DFT results

Compound & Symmetry & Theory & Result & measured \\
\hline
Mg2GaVN4 & Pmn21 & DFT (r2SCAN) & shear modulus 69.9 GPa; Young's modulus 182 GPa; Poisson ratio 0.30; density 3.95 g/cm³; hydrostatic bulk modulus 155 GPa; universal anisotropy index 0.15 & - \\
La2Sc2Ga2O & I4/mmm, #139 & DFT (r2SCAN) & shear modulus 45.0 GPa; Young's modulus 109 GPa; Poisson ratio 0.22; density 5.51 g/cm³; hydrostatic bulk modulus 62.2 GPa; universal anisotropy index 0.65 & - \\
double perovskite Sr2InSbO6 & - & DFT (r2SCAN) & shear modulus 75.8 GPa; Young's modulus 195 GPa; Poisson ratio 0.29; density 6.30 g/cm³; hydrostatic bulk modulus 153 GPa; universal anisotropy index 0.05 & Sr2InSbO6 (cubic, Fm-3m): density = 6.34 g/cm³ \\
ordered HfIn0.5Ga0.5 & P4/mmm, #123 & DFT (r2SCAN) & shear modulus 58.8 GPa; Young's modulus 150 GPa; Poisson ratio 0.28; density 11.4 g/cm³; hydrostatic bulk modulus 113 GPa; universal anisotropy index 0.73 & - \\
ZrTiVMn3 & P63mc, #186 & DFT-PBEsol & shear modulus 44 GPa; Young's modulus 124 GPa & - \\
Dy3Al5O12 & Ia-3d & DFT (r2SCAN) & shear modulus 115 GPa; Young's modulus 287 GPa & - \\
YMnRhSi2 & I-4m2, #119 & DFT (r2SCAN) & shear modulus 83.4 GPa; Young's modulus 208 GPa; Poisson ratio 0.24; density 6.14 g/cm³; hydrostatic bulk modulus 135 GPa; universal anisotropy index 0.08 & - \\
MgZrPt2Bi2 & I-42d, #122 & DFT (r2SCAN) & shear modulus 43.6 GPa; Young's modulus 115 GPa; Poisson ratio 0.32; density 11.2 g/cm³; hydrostatic bulk modulus 107 GPa; universal anisotropy index 0.03 & - \\
LaZrSb & P4/nmm & r2SCAN+rVV10 & shear modulus 38.1 GPa; Young's modulus 98.0 GPa; Poisson ratio 0.29; density 6.94 g/cm³; hydrostatic bulk modulus 76.0 GPa; universal anisotropy index 0.75 & - \\
La5Ag4 & C2/m, #12 & DFT (r2SCAN) & shear modulus 11.8 GPa; Young's modulus 32.5 GPa; Poisson ratio 0.38; density 6.85 g/cm³; hydrostatic bulk modulus 43.8 GPa; universal anisotropy index 1.1 & - \\
Sc4Mg3Hf & P4/mmm & DFT (r2SCAN) & shear modulus 33.3 GPa; Young's modulus 83.4 GPa; Poisson ratio 0.25; density 3.82 g/cm³; hydrostatic bulk modulus 56.0 GPa; universal anisotropy index 2.6 & - \\
PtSe4 & P21/c, #14 & r2SCAN+rVV10 & shear modulus 19.7 GPa; Young's modulus 50.4 GPa; Poisson ratio 0.28; density 7.46 g/cm³; hydrostatic bulk modulus 34.0 GPa; universal anisotropy index 5.1 & - \\